UI2Br2 (C2/c, No. 15); r2SCAN+rVV10; magnitude of the U spin magnetic moment with spin-orbit coupling 1.91 μ_B; total spin moment M_spin with spin–orbit coupling (SOC) 1.90 μB per formula unit
As21Ge34Se45 glass; r2SCAN+rVV10 (remark: a learned potential made the glass); mean Z*_As 0.15 e; mean Z*_Ge 2.06 e; mean Z*_Se -1.61 e
La2MgGaS5 (Cmc21); DFT (r2SCAN); occupation n_3p per S atom 4.7; S 3p-band center vs. EF (occupied states) -4.70 eV
CuPd7As2 (I4/mmm, No. 139); DFT (r2SCAN); shortest Pd–As distance 2.47 Å; shortest Pd–Cu distance 2.74 Å; distance between nearest palladium atoms 2.74 Å
NbHf4C4 (I4/m, No. 87); PBEsol+DMFT; maximum PM-phase persistent d-shell moment 0.164 μ_B; maximum short-time (τ = 0) d-shell moment 1.694 μ_B; ratio of the quasiparticle effective mass to the band mass 1.065
C0.48H0.27Si0.25 glass (density 2.115 g/cm³); r2SCAN+rVV10 (remark: a learned potential made the glass; this method failed its lab check; its conductivities tend to be low); κAF at 600 K 0.947 W m-1 K-1
SnCaF6 (Fm-3m, No. 225); SCAN; theoretical band gap 6.51 eV
InZnBiS4 (Imma, No. 74); DFT (r2SCAN); Frohlich constant for electrons 0.680; polaronic binding energy of a conduction electron 24 meV; polaron effective mass m*p (electron) 0.26 m0; average LO phonon energy 35 meV
Ag4SCl2 (P2_1/m, No. 11); r2SCAN+rVV10; electron effective mass 0.46 m0
olivine-type Mg2SiS4, aluminum incorporated on the silicon sublattice; r2SCAN with HSE06 band edges (remark: further charges may be stable); zero-phonon line energy E_ZPL for capture of an electron by the defect with charge 0 3.34 eV; Franck–Condon relaxation energy on electron trapping by the 0 charge state 0.72 eV; average phonon energy ⟨ħω⟩ for electron trapping at a defect of charge 0 36 meV; lower limit of the Huang-Rhys parameter for electron capture at q = 0 20.0; classical NMP barrier (e⁻ capture, initial charge state 0) 2.39 eV; peak emission energy Eem for electron capture at charge 0 (if radiative) 2.62 eV
Co2LaSr3O8 (Cm, No. 8); r2SCAN+U; ΔEf -2.51 eV/atom
MoVP2 (Pmc2_1, No. 26); PET-MAD-S 1.6 (machine-learned potential); frequency of the lowest Γ-point optical mode (negative values denote imaginary frequencies) 170.7 cm-1
Cu2HgSnTe4 (I-42m), Fe substituting for Cu, 1 in 8; DFT (r2SCAN); ΔE_sub 0.63 eV
L12 titanium trialuminide, -3% uniaxial strain along [110], other dimensions held; DFT (r2SCAN); nearest-neighbor distance averaged over all atoms 2.712 Å; min. Al–1NN distance 2.712 Å; longest Al–neighbour distance in the first coordination sphere 2.796 Å
nickel perchlorate (Ni(ClO4)2) (R-3, No. 148), at 300 K; r2SCAN+rVV10; phonon frequency below which 90% of the heat is carried for a grain size of 100 nm 198 cm-1
coloradoite (mercuric telluride), rhodium incorporated on the mercury sublattice, 1 in 16; r2SCAN+rVV10 (remark: doubtful); total spin magnetic moment of the cell 1 μ_B; max. atomic spin moment ms 0.553 μ_B
ZnCo4Sc5 (P4/mmm, No. 123); DFT (r2SCAN) (remark: metallic, and in good metals electrons carry most of the heat); Pugh's ratio B/G 1.55; vl 5.68 km/s; shear sound velocity 3.34 km/s; average speed of sound 3.70 km/s; characteristic Debye temperature Θ 436 K; minimum lattice thermal conductivity κ_min 1.1 W m-1 K-1
BiTlAg2Cl6 (R3, No. 146), +1% biaxial strain in the (0001) plane; r2SCAN+SOC; volume 28.5 Å³ per atom
CrCo15Ba16O48 (P-1, No. 2); r2SCAN+U; bulk elastic modulus 92 GPa
CuIr7 (Fm-3m, No. 225); DFT-LDA (remark: doubtful); average DOS within approximately ±0.2 eV of the Fermi level 1.363 states/eV per atom
Zn3IrZr4 (Pmmm, No. 47); DFT (r2SCAN); Fermi-level density of states 0.54 per eV per atom
Na4PrPu3S8 (R-3m); DFT (r2SCAN) (remark: 4f levels left out); ΔE_hull 0.0 meV/atom; mass per unit volume 5.26 g cm⁻³; total mag. moment w/o 4f contribution 15.00 μB per formula unit
MgNiO2 (P4/mmm); hybrid DFT (HSE06); magnetization M 0.50 μB/atom
F-43m BeS(100) on P-421m BaTe3(001); r2SCAN+rVV10 with HSE06 band edges; valence-band edge of BeS above that of BaTe3 -1.22 eV; conduction-band edge of BeS above that of BaTe3 1.47 eV